Computed values

monoclinic Na2HOBr (0 1 0) (space group P2_1/m), 5.6 Å thick | HLE16 | conduction band minimum below the vacuum level 1.82 eV
triclinic CuZn3InS5 (0 2 -1) (space group P1), top layer CuZn3InS5, then S, from the bulk band edges | HSE06 | conduction band minimum below the vacuum level 3.88 eV